MnV4O12 (C2, #5) by HSE06 (remark: without scattering by spins) → a-axis lattice thermal conductivity at room temperature (BTE, HSE06) 1.72 W/(m·K), κ_L along b at room temperature (BTE, HSE06) 1.52 W/(m·K), lattice part of the thermal conductivity parallel to c at room temperature (Boltzmann transport theory, HSE06 hybrid DFT) 2.19 W/(m·K), mean phonon thermal conductivity κ_ph at room temperature for isotopically pure material (Boltzmann transport, HSE06) 1.76 W/(m·K), largest eigenvalue of the κ_l tensor at room temperature (HSE06 + BTE) 2.21 W/(m·K)